Calculations on hafnium selenide (Hf3Se2) (I4/mmm) with rev-vdW-DF2 yield a depth of a free layer's highest filled level below the vacuum's of 4.15 eV, a step in the vacuum level across a free layer of 0.00 eV, a calculated excess of a free layer's band gap over the crystal's of 0.00 eV and a net moment of a free layer of 0 μB per nm².